- NaDyNiWO$_{6}$ in P2$_{1}$, no. 4: r2SCAN+U single-axis rms displacement u$_{rms}$ (Na, 0 K) 0.065 Å, single-axis rms displacement u$_{rms}$ (Dy, 0 K) 0.030 Å, single-axis rms displacement u$_{rms}$ (Ni, 0 K) 0.038 Å, single-axis rms displacement u$_{rms}$ (W, 0 K) 0.026 Å, single-axis rms displacement u$_{rms}$ (O, 0 K) 0.055 Å
- Ba$_{3}$SrO$_{4}$ in Cmmm, no. 65, antisite Ba on the Sr sublattice: r2SCAN with HSE06 band edges (remark: Its formation energy is below zero at every Fermi level, so either the crystal takes up this defect in bulk, or a competing phase that would limit it isn't listed) (1+/0) level relative to the valence band maximum 0.19 eV, (1+/0) level's depth below the conduction band minimum 3.21 eV
- LiTl(NO$_{3}$)$_{2}$ in C2/c, no. 15: r2SCAN meta-GGA nearest-neighbour N–O distance 1.25 Å, nearest-neighbour Li–O distance 2.03 Å, nearest-neighbour Tl–O distance 2.76 Å
- Ruddlesden-Popper Ba$_{2}$ZrO$_{4}$: r2SCAN meta-GGA incompressibility 117 GPa
- BaGe$_{2}$Si$_{2}$ in P-3m1, no. 164: PET-OMat-S (machine-learned potential) min. optical phonon freq. at Γ (imag. as negative) 74.32 cm⁻¹
- Sn$_{4}$Se$_{5}$S$_{3}$ in Cm, no. 8: DFT (PBEsol) atomic volume 25 Å3/atom
- Ca8In2Al in Immm: r2SCAN meta-GGA calculated bandgap 0.0 eV
- Rb$_{3}$OsH$_{7}$ in Fmm2, no. 42: r2SCAN meta-GGA E$_{hull}$ 0.0 meV atom⁻¹, E$_{coh}$ 2.76 eV per atom, crystallographic density D$_{x}$ 4.44 g/cm3, ΔE$_{f}$ with SOC -0.326 eV per atom
- C20H14Cl6Hg3N4 in P-1: r2SCAN+rVV10 electron density-of-states effective mass 3.3 mₑ, conduction band effective density of states N$_{c}$ at 300 K 1.5e+20 per cm³, energy difference between the first and second conduction bands 1.05 eV, effective mass of holes 3.7 mₑ, valence-band density-of-states effective mass 5.1 mₑ, effective density of states at the valence band edge at 300 K 2.9e+20 per cm³
- Sc3VO7 in C2221, holes: HSE06 + SOC maximum PF/τ at 300 K with a Seebeck coefficient of at least 100 μV/K in magnitude 10 ×10¹⁰ W/(m K² s)
- Ru$_{2}$FeAl in Fm-3m, no. 225, (111) facet, half a layer of Al termination above Ru: r2SCAN meta-GGA outward shift δz of outer Al atoms with respect to mid-slab -0.20 Å
- C$_{16}$H$_{14}$Br$_{2}$S$_{2}$ in P1, no. 1: r2SCAN+rVV10 ΔE$_{f}$ 0.0 eV per atom